## Ti<sub>4</sub>Ni<sub>2</sub>Zn<sub>5</sub> (P2/m)
r2SCAN meta-GGA results
formation energy: -0.25 eV per atom

## HfZr2TiSi4O16 (P-4m2)
LAK results
remark: doubtful: it includes the strain energy of another functional's geometry
formation energy: -3.39 eV per atom

## MgHfH<sub>4</sub> (R-3m)
r2SCAN meta-GGA results
formation energy: -0.40 eV per atom

## Mg0.5Mn0.5Se (F-43m), random alloy
r2SCAN+rVV10 results
formation energy: -1.17 eV per atom